First-principles data

When Hf3MnRu4 [P4/mmm, #123] is calculated with r²SCAN, the net moment per formula unit is 0.00 μB.

We ran GGA-PBE on layered LiCoO2 [R-3m, #166] and found that its total magnetic moment is 0.00 μB/formula unit.

We ran r²SCAN on Ba2B3O4F5 [P2_1, #4] and found that its magnetic moment is 0.00 μB per formula unit.

When La5Al9 [R-3m, #166] is calculated with r²SCAN, the total magnetic moment is 0.64 μB/formula unit.

We ran r²SCAN on V2ReMn [P4/mmm, #123] and found that its net magnetic moment is 0.47 μB/formula unit.

When Cs2CaF4 [I4/mmm] is calculated with r²SCAN, the net moment is 0.00 μB/formula unit.

When LaZrTa3O11 [C2, #5] is calculated with r²SCAN, the magnetic moment is 0.00 μB per formula unit.

When NiPt [R-3m, #166] is calculated with r²SCAN, the magnetic moment is 1.19 μB/formula unit.